Ba5Co2Cr3O14 (space group P1) | PBE+U (remark: another spin order may be lower) | total spin moment per formula unit: 1.99 μB
CrSCl (space group Pmmn) | r2SCAN+rVV10 | total spin moment per formula unit: 3.0 μB
CaTaNF4 (space group C2/c) | r2SCANh | total spin moment per formula unit: 0.00 μB
Li2Cu3Si (space group R-3m) | r2SCAN+rVV10 | total spin moment per formula unit: 0.00 μB